When Cu5Sc4Ca (P4/mmm) is calculated with r²SCAN, the Ca 3d contribution to N(EF) in states per eV per Ca atom is 0.52, the Sc 3d contribution to N(EF) in states per eV per Sc atom is 0.76 and the Cu 3d contribution to N(EF) in states per eV per Cu atom is 0.087. We ran r²SCAN on monoclinic Mo2HfO8 (C2/c) and found that its mean linear expansion coefficient α at 1000 K is 7.8 ppm/°C. When SiCN:H glass (44 at.% Si, 20 at.% C, 12 at.% N and 24 at.% H, density 2.240 g/cm³) is calculated with r2SCAN+rVV10 (remark: a learned potential made the glass), the tensile modulus is 121.516 GPa, the mean bond length is 1.940 angstrom, the E_form is -0.118 eV/atom and the calculated pressure is -1.774 GPa. We ran r²SCAN on La3Ga2Al9 (Immm) and found that its worst-axis ρ0λ is 24.6 ×10⁻¹⁶ Ω m². When CoPbSiO4 (P21) is calculated with r2SCAN+U, the theoretical density is 5.96 g/cc. We ran r²SCAN on Ca5Pd4Pt (P4/mmm) and found that its compression modulus is 65 GPa. We ran r²SCAN on Rh2WMg (P4/mmm) and found that its principal EFG component Vzz at the Mg site is 0.11 ×10²¹ V/m², its asymmetry parameter of the electric field gradient at Mg is 0.00, its unsigned quadrupole coupling constant (QCC) of Mg is 0.551 MHz, its highest nuclear quadrupole resonance frequency of magnesium is 0.165 MHz, its principal EFG component Vzz at the W site is 2.27 ×10²¹ V/m² and its asymmetry parameter of the electric field gradient at W is 0.00. We ran r²SCAN on a ScTbSe2(31-1) slab (C2/m) and found that its surface energy σ is 0.57 J/m2. When AlGa3Sb2P2 (Cmm2) is calculated with PET-OMAD-S (machine-learned potential), the lowest zone-centre optic mode frequency (negative when imaginary) is 62.64 cm⁻¹, the lattice thermal conductivity at 300 K, averaged over x, y and z is 18.27 W m⁻¹ K⁻¹ and the directionally averaged lattice thermal conductivity at 300 K without isotope scattering is 18.66 W m⁻¹ K⁻¹. When C9H21Bi (Pc) is calculated with r2SCAN+rVV10, the hole effective mass mh* at 3° from [100] is 1.1 mₑ, the effective mass of holes in the b direction is 18 mₑ and the valence-band hole effective mass at an angle of 3° to the reciprocal axis c* is 19 mₑ. We ran r²SCAN on InPd4Ca5 (P4/mmm) and found that its interband contribution to ε2 at 0.5 eV is 37, its interband contribution to ε2 at 0.75 eV is 35, its interband contribution to ε2 at 1 eV is 42, its interband contribution to ε2 at 1.25 eV is 28, its interband contribution to ε2 at 1.5 eV is 14 and its interband contribution to ε2 at 2 eV is 7.0. We ran r2SCAN+U+rVV10 on Ca2YbCu2O4Br2 (I4/mmm) and found that its maximum sphere-projected spin moment is 0.61 μ_B.